Simulation summary

crystal, space group, method, result, measured
FrAsH, "C2/m, #12", r2SCAN+rVV10, calculated min. direct gap 0.89 eV; calculated E_g (with SOC) 0.72 eV; calculated lowest direct bandgap including spin-orbit interaction 0.90 eV, -
K2Li4SbAs, "Pmm2, #25", r2SCAN meta-GGA, calculated min. direct gap 1.16 eV; calculated E_g (with SOC) 1.14 eV, -
CuAu-I ordered InGaAs2, P-4m2, HSE06 hybrid DFT, calculated min. direct gap 0.62 eV; calculated E_g (with SOC) 0.49 eV; theoretical density 5.42 g/cm³; formation energy with respect to competing phases 22 meV per atom, "Ga0.5In0.5As (alloy, F-43m): band gap 0.72 eV (polycrystal, 300 K, direct, n = 5e16 to 2.5e18 cm-3, photoconductivity), band gap 0.75 eV"
Na2SnTeS4, "I-4, #82", HSE06 hybrid DFT, calculated min. direct gap 2.66 eV; calculated E_g (with SOC) 2.60 eV; calculated lowest direct bandgap including spin-orbit interaction 2.65 eV, -
Am2O2Se, "P-3m1, #164", HSE06 hybrid DFT, calculated min. direct gap 1.24 eV, -
RbHgPuSe3, "Cmcm, #63", HSE06 hybrid DFT, calculated min. direct gap 1.70 eV, -
RbBiO3, "R-3, #148", r2SCAN meta-GGA, calculated min. direct gap 1.87 eV, -
RbBa2V2F11, I4/mmm, HSE06 hybrid DFT, calculated min. direct gap 3.56 eV, -